Ti6Sn2C [P-3m1]; DFT-r2SCAN; mean Bader basin volume (Ti): 12.9 Å³; mean Bader basin volume (Sn): 28.9 Å³; mean Bader basin volume (C): 13.1 Å³
orthorhombic Sr3GeAs4 [Pnma, no. 62]; r2SCAN+rVV10; band centre from the valence band top (filled shells, As 4p): -2.06 eV
tetragonal CdPb4Se5 [I4/m, no. 87]; DFT (LDA) (remark: doubtful: it includes the strain energy of another functional's geometry); formation energy: -0.47 eV/atom
monoclinic GaRb3S3 [C2/m, no. 12]; r2SCAN+rVV10; electron mass (at 14° from [101]): 0.32 m_e; electron mass (along b): 0.34 m_e; electron mass (at 7° from [10−1]): 0.39 m_e